Simulation summary

Compound  Space group  Method  Remark  Result
AgTlS2(010) slab  P2/c  DFT-r2SCAN  -  surface energy 0.19 J/m2
Sr6FeRh3O12  R32  the RPA on the spins' coupling (on r2SCAN+U's orbitals)  too small to rank the orders  lead of parallel spins by the RPA 0.0 meV per magnetic atom
Sn3PdRh2Y3  P-62m  PBEsol + spin-orbit coupling  -  resistivity at 300 K (a) 54 μΩ cm; resistivity at 300 K (c) 17 μΩ cm
P4O6S4  I-4c2  r2SCAN+rVV10  -  energy above hull 29 meV/atom; cohesive energy 4.47 eV/atom; density 2.18 g/cm³